Computed values

At the r2SCAN+D3(BJ) level, AuF$_2$ [Cmce] ([001] axis strained uniaxially by +1%) shows a longest F–neighbour distance in the first coordination sphere of 2.088 Å and an average transverse strain of -0.385 %.